{"compound": "CaAgBi", "space_group": "F-43m", "method": "r2SCAN meta-GGA", "unit cell volume [Å³]": 333.5, "number of formula units Z": 4}
{"compound": "BaSrLa2Al4O12", "space_group": "I4/mmm", "method": "DFT (PBEsol)", "cell volume V (40 atoms) [Å³]": 441.8}